{"formula": "GaO", "sg": "P63/mmc", "xc": "an independent-particle absorption spectrum (r2SCAN, shifted to HSE06's gap)", "calculated blueshift of the optical absorption onset from the electronic band gap [eV]": 0.28, "589 nm birefringence": 0.088, "n(589 nm)": 2.28}
{"formula": "chalcopyrite lithium indium selenide", "sg": "I4̄2d", "xc": "an independent-particle absorption spectrum (r2SCAN, shifted to HSE06's gap)", "calculated blueshift of the optical absorption onset from the electronic band gap [eV]": 0.06, "589 nm birefringence": 0.001, "n(589 nm)": 2.50, "observed": "LiInSe2 (Pna21): refractive index 2.2566 (single crystal, at 10000 nm, greatest principal value, as-grown crystal, n_Z)"}
{"formula": "YScO2(O2)", "sg": "Cm", "xc": "an independent-particle absorption spectrum (r2SCAN, shifted to HSE06's gap)", "calculated blueshift of the optical absorption onset from the electronic band gap [eV]": 0.21, "589 nm birefringence": 0.148, "n(589 nm)": 1.99}